DFT-r2SCAN predicts that HfSeI (Pmmn) has a unit cell volume (Z = 2) of 179.5 Å³.
DFT (LDA) predicts that CuPd<sub>2</sub> (#139) has a cell volume V (Z = 2) of 78.90 Å³ and a volume per atom of 13.15 Å³.
CHGNet 0.3.0 (machine-learned potential) predicts that rock-salt LiCl (Fm-3m) has a volume of the unit cell of 136.2 Å³ and a number of atoms in the cell of 8.
DFT-HSE06 gives BaPtSiSn<sub>2</sub> (#107) a conventional cell volume of 241.7 Å³, a number of formula units Z of 2 and a volume per atom of 24.17 Å³.
DFT-r2SCAN gives Zr2PdH2 (I4/mmm) a conventional cell volume of 129.1 Å³, a number of atoms in the cell of 10 and a volume per atom of 12.91 Å³.
DFT-r2SCAN predicts that As<sub>2</sub>O<sub>8</sub>RbSb (#147) has a cell volume (Z = 1) of 193.0 Å³.
PET-MAD-S 1.6+D3(BJ) (machine-learned potential) predicts that zinc-blende BSb has a unit-cell volume (Z = 4) of 142.5 Å³ and a volume per atom of 17.82 Å³.
DFT-PBE gives AgCl<sub>2</sub>Li (#166) a volume of the conventional unit cell (hexagonal axes, 12 atoms) of 237.3 Å³.
r2SCAN+D3(BJ)-ATM gives Pd<sub>2</sub>PtSn<sub>2</sub> (#36) a cell volume of 353.4 Å³, a number of atoms in the cell of 20 and a volume per atom of 17.67 Å³.
DFT-r2SCAN predicts that As<sub>2</sub>Cs<sub>2</sub>Si (#72) has a unit-cell volume (20 atoms) of 723.2 Å³.
DFT-r2SCAN predicts that CoPtSi<sub>2</sub>Sr<sub>2</sub> (#115) has a unit-cell volume (Z = 1) of 143.3 Å³.
DFT-r2SCAN gives Cu<sub>2</sub>MgSe<sub>4</sub>Si (#31) a volume of the unit cell of 351.5 Å³ and a number of atoms in the cell of 16.
DFT-PBE predicts that GaP has a unit cell volume of 166.7 Å³ and a number of formula units Z of 4.
DFT-r2SCAN gives B<sub>3</sub>Mn<sub>2</sub> (#63) a volume of the unit cell (Z = 4) of 163.2 Å³.
DFT-PBEsol predicts that CaMgO<sub>8</sub>STe (#156) has a cell volume (12 atoms) of 167.8 Å³.
rVV10 predicts that GeSnS3Te (P3m1) has a cell volume V of 143.1 Å³, a number of formula units Z of 1 and a volume per atom of 23.86 Å³.
rev-vdW-DF2 predicts that PdHCl6 (C2/m) has a unit cell volume of 341.8 Å³ and a number of formula units Z of 2.
DFT-PBEsol gives TiO2 (P3121) a unit cell volume (9 atoms) of 177.2 Å³ and a volume per atom of 19.69 Å³.
DFT-r2SCAN predicts that AsMoNi (#189) has a cell volume V of 120.2 Å³ and a number of atoms in the cell of 9.
rVV10 predicts that C14 Cr<sub>2</sub>Ti has a conventional cell volume (Z = 4) of 163.2 Å³.
DFT-PBE gives O<sub>4</sub>PbV (#141) a unit-cell volume of 351.6 Å³ and a number of formula units Z of 4.
r2SCAN+rVV10 gives Na2PbBr4 (Fd-3m) a unit cell volume of 1859 Å³ and a number of formula units Z of 8.
DFT-PBEsol gives Au<sub>2</sub>CuGa<sub>2</sub>La (#164) a cell volume of 115.3 Å³, a number of atoms in the cell of 6 and a volume per atom of 19.22 Å³.
DFT-HSE06 predicts that Al2PAs (P-4m2) has a unit cell volume of 86.48 Å³ and a number of formula units Z of 1.
DFT-r2SCAN gives TaZrN (P4/nmm) a unit-cell volume of 88.85 Å³, a number of atoms in the cell of 6 and a volume per atom of 14.81 Å³.
DFT-r2SCAN gives Na<sub>4</sub>SbSc<sub>3</sub>Se<sub>8</sub> (#166) a unit cell volume (hexagonal axes) of 1140 Å³, a number of formula units Z of 3 and a volume per atom of 23.74 Å³.
DFT-r2SCAN predicts that GeMgS<sub>4</sub>Zn (#82) has a unit cell volume (14 atoms) of 304.9 Å³.
DFT-PBEsol predicts that BaHf<sub>2</sub>O<sub>6</sub>Pb (#38) has a cell volume V (20 atoms) of 283.9 Å³.
PBE+U gives AlCo<sub>2</sub>F<sub>9</sub> (#5) a unit-cell volume (24 atoms) of 321.4 Å³.
DFT-PBEsol gives Sc2Y2GaN5 (R-3m) a unit cell volume (hexagonal axes) of 361.1 Å³ and a number of formula units Z of 3.
MACE-MPA-0 (machine-learned potential) predicts that GeSi (#45) has a cell volume of 317.3 Å³, a number of atoms in the cell of 16 and a volume per atom of 19.83 Å³.
DFT-r2SCAN predicts that Ca<sub>2</sub>NPSr (#123) has a unit-cell volume of 113.1 Å³, a number of atoms in the cell of 5 and a volume per atom of 22.61 Å³.